1. NbRu₃Al₂ (space group P4/mmm, #123): r²SCAN energy above hull 63 meV/atom, cohesive energy 6.10 eV/atom, states at Fermi level 0.34 per eV per atom, unenhanced Sommerfeld coefficient 4.80 mJ/(mol K²), density 8.77 g/cm³
2. AmCu₂ (space group P6/mmm, #191): r²SCAN energy above hull 27 meV/atom, cohesive energy 3.45 eV/atom, states at Fermi level 0.60 per eV per atom, unenhanced Sommerfeld coefficient 4.26 mJ/(mol K²), density 10.62 g/cm³, formation energy with spin-orbit coupling -0.111 eV/atom
3. Rb6TiF12 (space group R-3): r²SCAN energy above hull 75 meV/atom, cohesive energy 3.89 eV/atom, states at Fermi level 0.73 per eV per atom, unenhanced Sommerfeld coefficient 32.9 mJ/(mol K²), density 3.20 g/cm³
4. Na₂US₃ (space group C2/m, #12): r²SCAN energy above hull 0.0 meV/atom, cohesive energy 4.47 eV/atom, states at Fermi level 0.16 per eV per atom, unenhanced Sommerfeld coefficient 2.22 mJ/(mol K²), density 4.54 g/cm³, formation energy with spin-orbit coupling -1.723 eV/atom